[HSE06] C9H17NO2 (P-1): theoretical bandgap energy = 6.7 eV
[r2SCAN] Au1 Sn1 Y2 (Amm2): Vzz(Sn) = -7.31 ×10²¹ V/m², quadrupole asymmetry parameter for tin = 0.23
[r2SCAN+rVV10] Al4 As1 Ba4 Si3 (P-6m2): mass per unit volume = 4.12 g/cm^3, energy above the lowest-energy combination of other phases = 70 meV/atom, cohesive energy per atom = 4.00 eV atom⁻¹, Fermi-level density of states = 0.48 per eV per atom
[r2SCAN] LaNi2As2 (P4/nmm): nearest-neighbour bond length d(Ni–As) = 2.38 Å, nearest-neighbour bond length d(La–Ni) = 3.15 Å
[BLYP] F6 Hg1 Na3 (R3), at 8 GPa (remark: doubtful: the average over energy may be far from the value at the Fermi level itself, and can even change the other way): density of electronic states g(E) within roughly 0.2 eV on either side of the Fermi level = 0.994 states/eV per atom
[r2SCAN] Ba2 Bi1 O5 Sc1 (Cmc21) (remark: has imaginary modes): high-frequency dielectric constant = 4.68, optical refractive index = 2.16, birefringence δ = 0.192, normal-incidence reflectance below the band gap = 0.135, electronic polarizability = 20.1 Å³ per formula unit, max. polar LO freq. = 628 cm⁻¹
[r2SCAN] Zr3O3N2 (Cm), at 600 K: κL along a = 5.1 W/mK, b-axis lattice thermal conductivity = 7.0 W/mK, lattice thermal conductivity along the c axis = 7.4 W/mK
[r2SCAN shifted to the HSE06 gap] Al4 C2 S1 Se1 (I-4): theoretical optical absorption onset relative to Eg = 1.51 eV, E_onset (direct absorption, α = 10/μm) = 4.53 eV, direct absorption coefficient at 589 nm = 0.00 per μm, ideal PCE at 0.5 μm absorber thickness (direct transitions only) = 1.2 %
[r2SCAN] Co1 Ni2 Si3 V3 (Pnma), (121) slab: workfunction = 4.6 eV
[r2SCAN+rVV10] non-crystalline S-As (29 at.% As, balance S) (remark: a learned potential made the glass; its conductivities tend to be high): glass-limit thermal conductivity at 300 K from Cahill's formula = 0.31 W/mK, Cahill minimum lattice thermal conductivity κ_min at high temperature = 0.31 W/mK, longitudinal sound velocity = 2.46 km/s, transverse sound velocity = 1.28 km/s
[r2SCAN] Sr2Ir3ZnSi4 (P-4m2): N(EF) including spin-orbit coupling = 0.53 per eV per atom
[OFR2] Ge1 La3 Si2 Zn3 (R32): density of electronic states g(E) within roughly 0.4 eV on either side of the Fermi level = 0.624 states/eV per atom, ΔH_mix relative to LaZnSi (P-6m2) and LaZnGe (P-6m2) = -0.660 meV/atom
[rev-vdW-DF2] anti-ReO3 Cu3N: formation enthalpy = 0.3 eV atom⁻¹; vs experiment: formation enthalpy = 17.8 kcal/mol (298 K)
[r2SCAN] Al3 Au5 Sr1 (Cmcm): nearest-neighbour bond length d(Au–Al) = 2.47 Å, nearest-neighbour bond length d(Sr–Au) = 3.48 Å
[HSE06] C4 Hf5 N1 (I4/m), (001) slab, 9.2 Å thick film: workfunction = 3.5 eV
[PBEsol] Cs1 K1 S1 (Pnma), same cell size and shape as RbKS: average electron effective mass = 0.29 m_e
[PBEsol] Ga1 Pt4 Sc5 (P4/mmm), (110) slab, 7.0 Å thick film: theoretical bandgap energy = 0.0 eV
[r2SCAN+rVV10] MgB2(0001) (P6/mmm) deposited on InGaN2(100) (Pmc21) [wurtzite (11-20)]: closest atomic contact across the interface = 1.57 Å, interfacial dipole = 1.35 eV
[r2SCAN] B2 TiRu (Pm-3m), at 600 K: cubic anharmonic force as a percentage of the harmonic force at classical thermal displacements = 13, percent of heat-carrying phonon scattering due to four-phonon processes = 15, percentage of κ_lat carried by phonon coherences = 0.00
[r2SCAN] Cu1 Pd7 (Fm-3m) (remark: the magnetic order is undecided): highest magnetic moment on any atom = 0.27 Bohr magnetons, magnetisation μ0M = 0.18 T, magnitude of the spin polarisation P at the Fermi energy = 25 %, FM stabilisation energy against the most favourable competing order = 4 meV per magnetic atom
[r2SCAN] Mg1 P1 Pt5 (P4/mmm), (001) slab, outermost layer half a layer of P, subsurface 2 Pt: workfunction = 5.4 eV
[LDA] As1 Ca1 Cd1 H1 (P63mc): average electron effective mass = 0.18 m_e
[optB88-vdW] ZrSnSe4 (Pmn21), sheet, 3 layers: energy of cleavage = 0.4 J/m2
[HSE06] Ca48 Ge7 Hf1 O64 (Fm-3m): theoretical bandgap energy = 4.5 eV